Sr3Mg4La [No. 123] by PET-OMat-S (machine-learned potential) -> volume of the conventional unit cell 280.1 Å³, number of atoms in the cell 8, volume per atom 35.02 Å³
LiPtAs [F-43m] by DFT (r2SCAN) -> cell volume V (12 atoms) 198.8 Å³
Ba3Bi2TeO9 [No. 165] by rev-vdW-DF2 -> volume of the conventional unit cell 497.7 Å³, number of formula units Z 2
TiRuAgCu [No. 119] by PET-MAD-S 1.6 (machine-learned potential) -> unit cell volume (Z = 2) 115.2 Å³
CdTe by PBE+D3(BJ) -> volume of the conventional unit cell 281.3 Å³, number of atoms in the cell 8
Ca2CuAu4Ga3 [No. 115] by DFT (r2SCAN) -> cell volume 199.9 Å³, number of atoms in the cell 10
LaCuO3 [No. 40] by TM (remark: doubtful: the cell isn't fully relaxed) -> unit cell volume 276.7 Å³, number of atoms in the cell 20, volume per atom 13.84 Å³
La3Ni4Br [R-3m] by DFT (r2SCAN) -> volume of the unit cell (hexagonal axes) 541.9 Å³, number of atoms in the cell 24
Ga2O3 [No. 36] by DFT (r2SCAN) -> unit cell volume (Z = 4) 286.4 Å³
NaLi2AlF6 [No. 146] by DFT (r2SCAN) -> unit cell volume (hexagonal axes) 299.1 Å³, number of formula units Z 3
Mg4RhAu [No. 123] by r2SCAN+SOC -> unit cell volume (6 atoms) 105.9 Å³, volume per atom 17.65 Å³
Ag3Te [P63/mmc] by DFT-PBEsol -> cell volume (Z = 2) 156.0 Å³